crystal & symmetry & case & theory & result \\
\hline
cubic YScAgIn & F-43m & - & r2SCAN meta-GGA & density of states within about 0.4 eV of the Fermi level 0.734 states/eV per atom \\
monoclinic Bi$_{10}$O$_{12}$(SeO$_4$)$_3$ & C2 & mobile electrons & r²SCAN + spin-orbit coupling & Seebeck coefficient at 900 K (doping 1e+18 per cm³) -645 μV/K; Seebeck coefficient at 900 K (doping 1e+19 per cm³) -446 μV/K; Seebeck coefficient at 900 K (doping 1e+20 per cm³) -250 μV/K; Seebeck coefficient at 900 K (doping 1e+21 per cm³) -73 μV/K \\